DFT results

Compound  Space group  Functional  Magnetic moment [Bohr magnetons per atom]
YMg3Ni8  R3m  r²SCAN  0.00